Calculated properties

Rh3Ni7 (space group C2/m) was studied in PBEsol, where its conventional cell volume equals 229.5 Å³ and its number of atoms in the cell equals 20.